Simulation summary

Bi3SbO7 [P-1, triclinic], free carriers (electrons) by HSE06 + spin-orbit coupling → highest power factor over relaxation time (300 K) 7.8 ×10¹⁰ W/(m K² s), highest power factor over relaxation time (600 K) 17 ×10¹⁰ W/(m K² s), highest power factor over relaxation time (900 K) 22 ×10¹⁰ W/(m K² s)
Co3CuSb12 [R-3, rhombohedral] by r2SCAN (remark: metallic, and in good metals electrons carry most of the heat) → bulk over shear modulus 1.66, longitudinal sound speed 4.51 km/s, transverse sound speed 2.61 km/s, mean sound speed 2.90 km/s, Debye temperature 299 K, minimum lattice thermal conductivity 0.65 W/(m K)
YRh(BO3)2 [R32] by r2SCAN → bulk modulus 181 GPa
Au3TaSe2Te2 [Cmm2] by PBEsol → energy of formation -0.24 eV/atom
K2Mg3SiP4 [C222] by r2SCAN → field gradient Vzz (P) 6.83 ×10²¹ V/m², field gradient's asymmetry (P) 0.39
La6MnGe2S14 [P3, trigonal] by r2SCAN → mean on site force constant (La) 114 N/m, mean on site force constant (Mn) 66 N/m, mean on site force constant (Ge) 267 N/m, mean on site force constant (S) 111 N/m
Dy2Se3 [Pnma] by r2SCAN → mean longitudinal polar phonon 24 meV
Bi6VO8(PO4)2 [C2, monoclinic] by r2SCAN+U → calculated non-polar reference's band gap 2.14 eV
Ta2GaC [R3m] by r2SCAN → elastic constant (C11) 369 GPa, elastic constant (C12) 119 GPa, elastic constant (C13) 148 GPa, elastic constant (C33) 340 GPa, elastic constant (C44) 146 GPa, elastic constant (C14) -26.0 GPa
YFe2GeP [I4mm, tetragonal], (100)-oriented surface, slab thickness = 7.7 Å by LDA (remark: doubtful) → surface energy 2.48 J/m2
BiZr3Te2 [P-62m, hexagonal] by r2SCAN+rVV10 → volume 24.7 Å³/atom
CaPbBr4 [P2/m, monoclinic] by r2SCAN+rVV10 shifted to the HSE06 gap → onset of direct absorption at 1 per μm 4.41 eV, calculated onset above band gap 0.28 eV, onset of direct absorption at 10 per μm 4.77 eV, direct absorption at 589 nm 0.00 per μm, efficiency of an ideal solar cell 0.5 μm thick by direct absorption 0.0 %
ScMgMo [P4/nmm, tetragonal] by r2SCAN → colour CIELAB (L*) 81, colour CIELAB (a*) -1, colour CIELAB (b*) 1, colour CIELAB (C*) 1
BiGaTeO6 [P312, trigonal], F_O center by r2SCAN with HSE06 band edges → zero phonon line (hole capture at charge -1) 1.87 eV, relaxation energy (hole capture at charge -1) 1.16 eV, mean phonon energy (hole capture at charge -1) 52 meV, lower bound on the Huang Rhys factor (hole capture at charge -1) 22.1, classical barrier to nonradiative capture (hole capture at charge -1) 0.11 eV, emission peak if radiative (hole capture at charge -1) 0.71 eV
BaSrCu2Se2F2 [P4mm, tetragonal] by r2SCAN → elastic constant (C11) 120 GPa, elastic constant (C12) 28.8 GPa, elastic constant (C13) 48.2 GPa, elastic constant (C33) 81.4 GPa, elastic constant (C44) 11.6 GPa, elastic constant (C66) 21.2 GPa
AgPtF5 [C2/c, monoclinic] by r2SCAN → nearest neighbours (Pt–F) 1.94 Å, nearest neighbours (Ag–F) 2.49 Å
WMo2TaO8 [P2/m, monoclinic], [100], [001] shear strain component = +1.12% by PBEsol+DMFT → largest lasting moment of a d shell in the paramagnet 0.565 μB, largest instantaneous moment of a d shell 1.767 μB, mass enhancement of the quasiparticles 1.494
rock salt scandium arsenide [Fm-3m, cubic] by r2SCAN → superconducting temperature at other mu star (0.10) 0.00 K, superconducting temperature at other mu star (0.16) 0.00 K
C7H6ClNO5 [P21] by r2SCAN+rVV10 shifted to the HSE06 gap → refractive index at long wavelengths 1.76, electronic permittivity 3.09, refractive index at 589 nm 1.80, birefringence at long wavelengths 0.457, birefringence at 589 nm 0.500, Abbe number 26
VZn2Al [P4/mmm, tetragonal] by r2SCAN → shear modulus 87 GPa, Young's modulus 203 GPa
Y4Ir3Ag [P4/mmm, tetragonal] by r2SCAN → bulk modulus 119 GPa
ScHfZr2As4 [P2/m] by r2SCAN → unscreened plasma energy of free electrons 4.90 eV, least unscreened plasma energy over polarisations 4.65 eV, lowest plasmon 18.56 eV, sunlight absorbed by an opaque piece 49 %, daylight through a 10 nm film 41 %, width of hyperbolic range 0.00 eV
MgPt2Zn [P4/mmm, tetragonal] by r2SCAN → bulk modulus 166 GPa
Pb7Si [R3m, rhombohedral] by PET-OMat-S (machine-learned potential) (remark: without LO-TO splitting) → top optical phonon 246 cm-1
SrSn2O3 [Pcca, orthorhombic], Ga_Sn center by the study of a defect in HSE06 (with r2SCAN+rVV10's lattice and size correction) → defect's donor level by HSE06, below the conduction-band bottom 1.67 eV, defect's acceptor level by HSE06, above the valence-band top 1.91 eV, defect's deepest level by HSE06, from the nearer band edge 1.10 eV
SrUO2N [I4/mcm] by r2SCAN → mean electron mass 2.10 m_e
ZnCr2O(PO4)2 [Pnma, orthorhombic] by HSE06 → calculated least direct gap 3.94 eV
LaY2Ga [P4/mmm, tetragonal] by r2SCAN → bulk modulus 45 GPa
NiPdB [P21/m, monoclinic] by r2SCAN → nearest neighbours (B–B) 1.87 Å, nearest neighbours (Ni–B) 2.02 Å, nearest neighbours (Pd–B) 2.24 Å
Ag4Au4In3 [Immm, orthorhombic] by r2SCAN → mean Bader charge (Ag) 0.04 e, mean Bader charge (Au) -0.58 e, mean Bader charge (In) 0.71 e
Mg2Zn16Ga [R3m, rhombohedral] by r2SCAN → absorption of a small sphere in water (400 to 700 nm) 5.9 μm²/μm³, absorption of a small sphere in water (700 to 1350 nm) 2.1 μm²/μm³
single-layer ZrSe2 in contact with PdTe2 by r2SCAN+rVV10 → unrelaxed work of separation 0.276 J/m², spacing 3.331 Å, work function of the contact 4.792 eV, change of vacuum level on adding the sheet 0.416 eV